Simulation summary

## Al3GaP4 in P-43m
DFT (PBEsol) results
cell volume (8 atoms): 163.1 Å³